formula, space group, functional, result
Ag3Al, Imm2, HSE06 hybrid DFT, unit cell volume 135.9 Å³; number of formula units Z 2
CaLu2O2F4, I4/mmm, HSE06 hybrid DFT, unit cell volume (18 atoms) 234.4 Å³
cesium lithium lutetium iodide Cs2LiLuI6, Fm-3m, DFT (PBEsol), unit cell volume 1606 Å³; number of formula units Z 4; volume per atom 40.15 Å³
platinum silver germanide Pt5AgGe, P4/mmm, r2SCAN meta-GGA, unit cell volume (Z = 1) 112.8 Å³
Pb4BiFeTi4O15, Cmm2, r2SCAN+U, unit cell volume (50 atoms) 668.5 Å³
tantalum chromium aluminum carbide Ta3CrAl2C2, P3m1, HSE06 hybrid DFT, unit cell volume 107.2 Å³; number of formula units Z 1; volume per atom 13.40 Å³
MoMnIr2, P4/mmm, MACE-MPA-0 (machine-learned potential), unit cell volume (4 atoms) 56.49 Å³; volume per atom 14.12 Å³
Ca7Pd8GaTe8O48, P1, r2SCAN meta-GGA, unit cell volume 909.4 Å³; number of formula units Z 1; volume per atom 12.63 Å³
Zn4Se2TeS, Pmm2, SevenNet-0 (machine-learned potential), unit cell volume 192.9 Å³; number of formula units Z 1
intermetallic LaIr2Zn2, I4/mmm, SevenNet-l3i5 (machine-learned potential), unit cell volume (Z = 2) 190.9 Å³
mercury zinc telluride Hg3ZnTe4, Cmmm, DFT (PBEsol), unit cell volume 417.1 Å³; number of formula units Z 2
ZnH4O2BrCl, Cm, HSE06 hybrid DFT, unit cell volume 255.3 Å³; number of formula units Z 2